Computed values

r²SCAN+rVV10 run on KLiIrBr6 in P-31c, No. 163 finished: volume of the conventional unit cell (18 atoms) = 540.9 Å³